| Compound | Space group | Functional | Result |
|---|---|---|---|
| WSiC2 | P-4m2 | PBEsol | volume of the conventional unit cell 46.77 Å³; number of formula units Z 1 |
| Rb3K3Hg3TeSe2 | Imm2 | PBEsol | volume of the unit cell 798.7 Å³; number of atoms in the cell 24; volume per atom 33.28 Å³ |
| cubic Rh3Co | Pm-3m, cubic | HSE06 | volume of the unit cell 53.14 Å³; number of atoms in the cell 4 |
| ZrNI | P4/nmm | rev-vdW-DF2 | unit cell volume 131.8 Å³; number of atoms in the cell 6 |
| CuBe4 | I4/m | r2SCAN | conventional cell volume (10 atoms) 85.50 Å³ |
| α-calcium pentafluoroaluminate | - | r2SCAN | unit cell volume (Z = 4) 365.4 Å³ |
| orthorhombic LaAgCuZn3 | Amm2, orthorhombic | SG4 | volume of the conventional unit cell 211.3 Å³; number of atoms in the cell 12; volume per atom 17.60 Å³ |
| orthorhombic Ti3WN6 | Cmc21, orthorhombic | r2SCAN | volume of the unit cell (40 atoms) 439.6 Å³ |
| rhombohedral YGaH6 | R-3m, rhombohedral | PBEsol | cell volume (hexagonal axes, 24 atoms) 197.0 Å³; volume per atom 8.207 Å³ |
| orthorhombic aluminium oxyfluoride (AlOF) | Pnma, orthorhombic | r2SCAN | volume of the unit cell (Z = 12) 370.4 Å³ |
| tetragonal La2Ir4GaGe3 | P-4m2, tetragonal | PBEsol | conventional cell volume (10 atoms) 183.5 Å³; volume per atom 18.35 Å³ |
| cubic MgZrIrAl | F-43m, cubic | LDA | unit cell volume 256.6 Å³; number of formula units Z 4; volume per atom 16.04 Å³ |